formula, symmetry, theory, result
orthorhombic V3C, "Cmcm, #63", r2SCAN, E_above_hull 29 meV per atom; E_coh 5.81 eV atom⁻¹; total density of states (TDOS) at EF 0.46 per eV per atom; Sommerfeld parameter γ from the bare DOS at EF 4.32 mJ/(mol K²); density ρ 6.38 g/cc
Rh2In2Ga, Immm, r2SCAN, E_above_hull 40 meV per atom; E_coh 4.22 eV atom⁻¹; total density of states (TDOS) at EF 0.37 per eV per atom; Sommerfeld parameter γ from the bare DOS at EF 4.35 mJ/(mol K²); density ρ 9.55 g/cc
orthorhombic Ir5Nb, "Cmmm, #65", r2SCAN, E_above_hull 40 meV per atom; E_coh 7.43 eV atom⁻¹; total density of states (TDOS) at EF 0.57 per eV per atom; Sommerfeld parameter γ from the bare DOS at EF 8.04 mJ/(mol K²); density ρ 19.9 g/cc; heat of formation with spin-orbit effects included -0.414 eV atom⁻¹
hexagonal Sc6YLa, "P-6m2, #187", r2SCAN, E_above_hull 53 meV per atom; E_coh 3.97 eV atom⁻¹; total density of states (TDOS) at EF 1.13 per eV per atom; Sommerfeld parameter γ from the bare DOS at EF 21.36 mJ/(mol K²); density ρ 3.75 g/cc